First-principles data

r²SCAN+rVV10 predicts that amorphous La64Mg29Si7 oxide (remark: a learned potential made the glass) has a Cahill-Watson-Pohl minimum thermal conductivity at T = 300 K of 0.78 W/mK, a high-temperature minimum thermal conductivity (Cahill model) of 0.85 W/mK, a longitudinal speed of sound of 4.75 km/s and a shear-wave velocity V_S of 2.35 km/s.
r²SCAN+rVV10 predicts that rhombohedral MgMnIn4Se8 (R3m, #160) (at 600 K) has a κ_ph of 1.5 W/mK, a lattice thermal conductivity without isotope scattering of 1.5 W/mK, a lattice thermal conductivity including grain-boundary scattering (100 nm grains) of 1.0 W/mK, a phonon thermal diffusivity of 0.92 mm²/s, an isochoric heat capacity Cv of 1.61 MJ/(m³ K) and a heat-capacity-weighted relative anharmonic linewidth (% of phonon frequency) of 6.6.